Simulation summary

ScOF in Fdd2, (113) surface by r²SCAN -> surface energy 1.15 J/m²
(110) CsCl-type NiMn surface, 4.1 Å film by r²SCAN (remark: doubtful: it includes the strain energy of another functional's geometry) -> surface energy 1.97 J/m²
(010) orthorhombic Cu2GeSe3 surface in Imm2, 5.9 Å film by PBEsol (remark: doubtful: it includes the strain energy of another functional's geometry) -> surface energy 0.35 J/m²
(2-1-11) AgTi2TaS6 surface in P-31m by r2SCAN+rVV10 -> surface energy 0.60 J/m²
(100) RaNiSi surface in C2/m, no spin by r²SCAN -> surface energy 0.55 J/m²
(01-12) 3R-CuRhO2 surface by r²SCAN -> surface energy 1.16 J/m²
Ni3GaTe2 in P63/mmc, (0001) surface, no spin by r²SCAN -> surface energy 0.07 J/m²
(11-20) TlBiSeTe surface in R3m, 4.4 Å film by PET-MAD-S 1.6 (machine-learned potential) -> surface energy 0.24 J/m²
(11-20) SrCuSb surface in P6_3/mmc, 8.9 Å film by PET-OMAD-S (machine-learned potential) -> surface energy 0.85 J/m²
4H-Ag in P63/mmc, (0001) surface, 7.2 Å film by SevenNet-0 (machine-learned potential) -> surface energy 0.74 J/m² [expt.: Ag (Fm-3m): mean surface energy = 1.14 J/m² (crystal-vapour)]
(001) WMo2 surface in Fmmm, 13.3 Å film by PBEsol -> surface energy 3.16 J/m²
wurtzite MgO in P63mc, (10-10) surface, 11.4 Å film by PBEsol -> surface energy 1.38 J/m² [expt.: MgO (Fm-3m): mean surface energy = 1.04 J/m² (total surface energy, extrapolated to 0 K, heat of solution)]